1. amorphous Ta2O5, C on O's site, mean over sites: HSE06 (remark: this method failed its lab check; a learned potential made the glass) (+2/+1) charge transition level above the VBM 3.45 eV, (+2/+1) charge transition level below the CBM 1.43 eV, (−1/−2) charge transition level above the VBM 3.11 eV, (−1/−2) charge transition level below the CBM 1.77 eV, (+2/0) charge transition level above the VBM 3.39 eV, (+2/0) charge transition level below the CBM 1.49 eV
2. ferroelectric orthorhombic HfO2, Zr_Hf–Zr_Hf pair: r²SCAN (0/−1) charge transition level above the VBM 4.66 eV
3. La4Si2O7S3 (space group I41/amd), Mg on La's site, site 16h at 0 0.01 0.34: r2SCAN with HSE06 band edges (remark: further charges may be stable) (+1/−1) charge transition level above the VBM 0.89 eV, (+1/−1) charge transition level below the CBM 2.86 eV
4. beta-CdP2 (space group P43212), Ge_P, 8b site (0.19, 0.71, 0.43): r2SCAN with HSE06 band edges (+1/0) charge transition level above the VBM 0.31 eV, (+1/0) charge transition level below the CBM 1.83 eV, (0/−1) charge transition level above the VBM 0.79 eV, (0/−1) charge transition level below the CBM 1.35 eV
5. InGa3N4 (space group Cm), O_N, crystallographic site 2a located at 0.43, 0, 0.74: r2SCAN with HSE06 band edges (remark: further charges may be stable) (+1/0) charge transition level above the VBM 2.16 eV, (+1/0) charge transition level below the CBM 0.02 eV
6. Be2SeS (space group I-42d), Cl_S: HSE06 (+1/−1) charge transition level above the VBM 3.40 eV, (+1/−1) charge transition level below the CBM 0.30 eV
7. 1T-SnSeS, Se_S: r2SCAN+rVV10 with HSE06 band edges (+1/0) charge transition level above the VBM 0.09 eV, (+1/0) charge transition level below the CBM 1.53 eV
8. rock-salt MgO, V_O–Ti_Mg pair: HSE06 (+3/+2) charge transition level above the VBM 2.51 eV, (+3/+2) charge transition level below the CBM 4.04 eV, (+2/+1) charge transition level above the VBM 3.16 eV, (+2/+1) charge transition level below the CBM 3.38 eV, (+1/0) charge transition level above the VBM 4.61 eV, (+1/0) charge transition level below the CBM 1.93 eV
9. AgMg2GaS4 (space group I-42m), Si_Ga: HSE06 (remark: further charges may be stable) (+1/−1) charge transition level above the VBM 3.13 eV, (+1/−1) charge transition level below the CBM 0.14 eV
10. CaY2S4 (space group Pnma), Zr_Y, multiplicity 4, Wyckoff letter c, fractional position 0.35, 0.25, 0.3: r2SCAN with HSE06 band edges (remark: further charges may be stable) (+1/0) charge transition level above the VBM 2.10 eV, (+1/0) charge transition level below the CBM 0.37 eV
11. Sc4SeS5 (space group C2/m), V_S, on the 4i (0.34, 0, 0.67) site: r2SCAN with HSE06 band edges (remark: further charges may be stable) (+2/+1) charge transition level above the VBM 0.92 eV, (+2/+1) charge transition level below the CBM 0.07 eV, (+1/0) charge transition level above the VBM 0.97 eV, (+1/0) charge transition level below the CBM 0.02 eV
12. Ba3Al(BO3)3 (space group R-3), K_Ba: DD-RSH-CAM (remark: further charges may be stable) (0/−1) charge transition level above the VBM 2.07 eV, (0/−1) charge transition level below the CBM 6.19 eV
13. a-O-La-Si (18.2 at.% La and 18.2 at.% Si, balance O), Gd_La, avg. over sites: HSE06 (remark: this method failed its lab check; a learned potential made the glass) (+1/0) charge transition level above the VBM 0.91 eV, (+1/0) charge transition level below the CBM 4.92 eV
14. Ca4SiN4 (space group P21/c), C_N, 4e site (0.4, 0.53, 0.6): HSE06 (+3/+2) charge transition level above the VBM 0.14 eV, (+3/+2) charge transition level below the CBM 2.33 eV, (0/−1) charge transition level above the VBM 1.65 eV, (0/−1) charge transition level below the CBM 0.81 eV
15. MgSO4 (space group Cmcm), Al on Mg's site: r2SCAN with HSE06 band edges (remark: further charges may be stable) (+1/0) charge transition level above the VBM 4.81 eV, (+1/0) charge transition level below the CBM 2.98 eV
16. alpha-quartz SiO2, V_Si–As_Si pair: r²SCAN (remark: As_Si–v_Si(-3) may not be converged; As_Si–v_Si(-5) can rearrange into a lower defect; the host may rearrange around As_Si–v_Si(-5); As_Si–v_Si(-5) may not be converged) (−3/−5) charge transition level above the VBM 6.02 eV
17. CdZn4Te4S (space group Imm2), S vacancy: HSE06 (remark: further charges may be stable) (+2/0) charge transition level above the VBM 0.58 eV, (+2/0) charge transition level below the CBM 1.43 eV, (0/−2) charge transition level above the VBM 1.72 eV, (0/−2) charge transition level below the CBM 0.29 eV
18. ZrP2S6 (space group P42/m), Br_S, Wyck. 8k, x/a = 0.21, y/b = 0.31, z/c = 0.18: DD-RSH-CAM (remark: further charges may be stable) (+1/−1) charge transition level above the VBM 2.08 eV, (+1/−1) charge transition level below the CBM 0.95 eV
19. MgCdTe2 (space group P-4m2), Pr_Cd: HSE06 (remark: 4f levels left out) (+1/0) charge transition level above the VBM 2.34 eV, (+1/0) charge transition level below the CBM 0.03 eV, (0/−1) charge transition level above the VBM 2.34 eV, (0/−1) charge transition level below the CBM 0.02 eV
20. La2GaN3 (space group C2/c), C_N, 4e site (0, 0.99, 0.25): HSE06 (+3/0) charge transition level above the VBM 0.93 eV, (+3/0) charge transition level below the CBM 1.70 eV, (0/−1) charge transition level above the VBM 0.95 eV, (0/−1) charge transition level below the CBM 1.68 eV
21. chalcopyrite AgInSe2 (space group I-42d), Ag_In: DD-RSH-CAM (−1/−2) charge transition level above the VBM 0.93 eV, (−1/−2) charge transition level below the CBM 0.38 eV
22. Ba4AgAuO6 (space group Cmcm), V_Ag: r2SCAN with HSE06 band edges (remark: further charges may be stable) (0/−1) charge transition level above the VBM 0.61 eV, (0/−1) charge transition level below the CBM 2.45 eV
23. BaHf2O5 (space group C2/m), V_O, on the 4i (0.3, 0, 0.62) site: DD-RSH-CAM (remark: further charges may be stable) (+2/+1) charge transition level above the VBM 4.41 eV, (+2/+1) charge transition level below the CBM 2.09 eV, (+1/0) charge transition level above the VBM 5.27 eV, (+1/0) charge transition level below the CBM 1.23 eV
24. herzenbergite (SnS), Sn_i: r2SCAN+rVV10 with HSE06 band edges (0/−2) charge transition level above the VBM 1.13 eV, (0/−2) charge transition level below the CBM 0.05 eV
25. CaSi(BO3)2 (space group R-3), V_B: HSE06 (−1/−2) charge transition level above the VBM 3.65 eV, (−1/−2) charge transition level below the CBM 4.20 eV, (−2/−3) charge transition level above the VBM 3.98 eV, (−2/−3) charge transition level below the CBM 3.87 eV
26. Cu3PS4 (space group Pmn21), O on S's site, site 4b at 0.24 0.67 0.62: HSE06 (0/−2) charge transition level above the VBM 2.22 eV, (0/−2) charge transition level below the CBM 0.03 eV
27. Ca2PdO4 (space group Pbam), Ca_i: r2SCAN with HSE06 band edges (remark: further charges may be stable) (+2/0) charge transition level above the VBM 0.98 eV, (+2/0) charge transition level below the CBM 1.46 eV
28. GeSb4S7 (space group P21/m), S_i: HSE06 (+2/0) charge transition level above the VBM 0.55 eV, (+2/0) charge transition level below the CBM 1.08 eV, (0/−2) charge transition level above the VBM 1.08 eV, (0/−2) charge transition level below the CBM 0.55 eV
29. BiInSe3 (space group R3m), Mg_In: HSE06 (0/−1) charge transition level above the VBM 0.00 eV, (0/−1) charge transition level below the CBM 1.22 eV
30. Hf2(CN2)N2 (space group P-3m1), Sc_Hf: r2SCAN with HSE06 band edges (+1/−1) charge transition level above the VBM 0.46 eV, (+1/−1) charge transition level below the CBM 3.09 eV
31. InSbS (space group C2/m), V_Sb: HSE06 (0/−1) charge transition level above the VBM 0.51 eV, (0/−1) charge transition level below the CBM 0.90 eV, (−1/−3) charge transition level above the VBM 1.26 eV, (−1/−3) charge transition level below the CBM 0.15 eV
32. Bi14O16(SeO4)5 (space group C2), V_Bi, multiplicity 4, Wyckoff letter c, fractional position 0.24, 0, 0.82: HSE06 (+1/−3) charge transition level above the VBM 1.69 eV, (+1/−3) charge transition level below the CBM 2.17 eV